Computed values

Na2H in P-3m1 by PBE+D3 → unit cell volume (3 atoms) 60.85 Å³
ZrPtS₂Se₂ in P3̄m1 by PBE+D3(BJ) → unit cell volume 123.5 Å³, number of formula units Z 1